{"formula": "La2N6PuSr3", "sg": "C2/m", "xc": "r²SCAN", "magnetic moment per formula unit [μB]": 2.00}
{"formula": "Co5Mn4", "sg": "I4/mmm", "xc": "optPBE-vdW", "remark": "another spin order may be lower", "magnetic moment per formula unit [μB]": 20.40}